At the r²SCAN level, ordered Ba1.5Sr0.5N2I (P1, no. 1) shows a lowest optical phonon at the zone centre (negative if imaginary) of 53.37 cm⁻¹.
At the r²SCAN level, Rb5Np2F12 (C2/m) shows a magnetisation of 0.21 T and a spin polarisation at Fermi level of 100 %.
At the r2SCAN with hybrid band edges level, a-Al0.7Si0.3O1.2N0.3 deposited on ML WSe2 (remark: a learned potential made the glass; this method failed its lab check) shows an electron barrier of 1.328 eV and a hole barrier of 3.376 eV.
At the r2SCAN+rVV10 level, AuGaTe4 (C2/m, no. 12) shows a permittivity at 633 nm (ε1) of -8.6 and a permittivity at 633 nm (ε2) of 26.
According to r²SCAN, La4V5Si4O22 (C2/m, no. 12) has a net moment of 0.14 μB per atom.
At the r²SCAN level, Ba2PdZn6Al (R-3m) shows a volume of 22.5 Å³ per atom.
At the r²SCAN level, Cd4BeS5 (I-4) (at 300 K) shows a lattice thermal conductivity (a) of 6.2 W/(m K), a lattice thermal conductivity (b) of 6.2 W/(m K) and a lattice thermal conductivity (c) of 5.0 W/(m K).
At the r2SCAN + SOC level, FeVSe4 (Cm) shows an orbital moments (spins along b, Fe) of 0.057 μB and an orbital moments (spins along b, V) of -0.011 μB.
According to r²SCAN, ordered Cd0.2Zn0.8S (P3m1, no. 156) has a bulk modulus of 73 GPa.
At the r2SCAN+rVV10 level, NaAlTe2 (I4/mcm, no. 140) (at 300 K) shows a lattice thermal conductivity (a) of 0.53 W/(m K), a lattice thermal conductivity (b) of 0.53 W/(m K) and a lattice thermal conductivity (c) of 2.0 W/(m K).
At the r2SCAN+rVV10 level, a random alloy of Hf0.371Zr0.629S2 (P-3m1) shows an energy of formation of -1.80 eV per atom.
According to r²SCAN, SrAuZn2Al (I4mm) has a field gradient Vzz (Sr) of 3.03 ×10²¹ V/m², a field gradient's asymmetry (Sr) of 0.00, a quadrupole coupling size (Sr) of 22.4 MHz, a highest NQR line (Sr) of 3.73 MHz and a field gradient Vzz (Zn) of -1.29 ×10²¹ V/m².
At the r²SCAN level, MgS (magnesium sulfide) (P63mc, no. 186) shows an elastic constant (C11) of 90.6 GPa, an elastic constant (C12) of 50.1 GPa, an elastic constant (C13) of 39.8 GPa, an elastic constant (C33) of 98.2 GPa and an elastic constant (C44) of 18.7 GPa.
At the r2SCAN+rVV10 level, a (001) slab of SrIn2Se4 (Fddd, no. 70) (terminated by half a layer of Se over In, In, 4 Se, In, In, 2 Se, 2 Sr, 2 Se, In, In, 4 Se, In, In, 2 Se and 2 Sr, from the bulk band edges) shows a surface ionization energy of 6.52 eV.
At the r2SCAN+rVV10 level, Ni3P2 (P-4m2, no. 115) (on the lattice of Rh3P2) shows a density of states within about 0.2 eV of the Fermi level of 0.725 states/eV per atom.
At the r²SCAN level, a (010) slab of MoP4 (molybdenum tetraphosphide) (C2/c, no. 15) (terminated by 2 P over Mo) shows a work function of 4.62 eV.
According to r²SCAN, ZrMnGe2 (P4/nmm, no. 129) has an energy of formation of -0.54 eV per atom.
According to r²SCAN, V4MnRu (P4/mmm) has a log moment slope with log volume of 4.91 and a hydrostatic bulk modulus of 149 GPa.
According to r²SCAN, YAg3Al (P21/m) has a colour CIELAB (L*) of 82, a colour CIELAB (a*) of 2, a colour CIELAB (b*) of 9 and a colour CIELAB (C*) of 9.
At the r²SCAN level, NbRh4Zn3 (P4/mmm, no. 123) shows a states at the Fermi level per eV per atom of its element (Nb 4d) of 0.31, a states at the Fermi level per eV per atom of its element (Rh 4d) of 0.30 and a states at the Fermi level per eV per atom of its element (Zn 3d) of 0.008.
According to r²SCAN, Sr2Ti3O8 (C2/m, no. 12) (remark: without LO-TO splitting) has a top optical phonon of 694 cm⁻¹.
According to r2SCAN+U, ZnCr2O6 (C2/m, no. 12) has an electron mass (along b) of 2.8 m_e and an electron mass (along a) of 14 m_e.
At the HSE06+BSE level, SrO2 (strontium peroxide) (Cmcm, no. 63) (on the lattice of CaO2) shows a binding energy of the lowest direct exciton of 2.479 eV and a refractive index at 589 nm with excitons of 1.745.
At the r2SCAN with HSE06 band edges level, v_As in SrZnAsF (P4/nmm, no. 129) (in the growth that favours it most) shows a formation energy with Fermi level in mid gap of 1.17 eV.
According to r2SCAN+U, Rb3CaNp2O9 (P3m1, no. 156) has a net moment of 0.07 μB per atom.
According to r2SCAN+U+rVV10, Rb2LiCrBr6 (P-3m1, no. 164) has a quadrupole coupling size (Li) of 0.026 MHz, a highest NQR line (Li) of 0.013 MHz, a field gradient Vzz (Cr) of -0.021 ×10²¹ V/m², a field gradient's asymmetry (Cr) of 0.20, a quadrupole coupling size (Cr) of 0.075 MHz and a highest NQR line (Cr) of 0.038 MHz.
According to r²SCAN, NbRhGa2 (P4/mmm, no. 123) has an electrons per atom (filled shells, Ga 4p) of 2.1 and a band centre from the Fermi level (filled shells, Ga 4p) of -4.10 eV.
According to HSE06, FeTi3Sn2(PO4)6 (P1, no. 1) has a calculated least direct gap of 1.65 eV and a calculated band gap with spin-orbit coupling of 1.65 eV.
At the r²SCAN level, TiGaSi (Cmcm, no. 63) (+1.6% uniaxial strain along [010], other dimensions held) shows a lowest optical phonon at the zone centre (negative if imaginary) of 103.2 cm⁻¹.
According to PBEsol, Pb4SnTe5 (Immm, no. 71) has a bulk modulus of 45 GPa.
At the r²SCAN level, Nb3MoCo2 (Fmm2, no. 42) (remark: metallic, and in good metals electrons carry most of the heat) shows an electronic thermal conductivity by Wiedemann Franz at 300 K of 14 W/(m K), a bulk over shear modulus of 2.84, a longitudinal sound speed of 6.04 km/s, a transverse sound speed of 2.96 km/s, a mean sound speed of 3.32 km/s, a Debye temperature of 401 K and a minimum lattice thermal conductivity of 1.1 W/(m K).
At the r²SCAN level, K2LiV5O14·5H2O (P-1, no. 2) shows a volume of 10.6 Å³ per atom.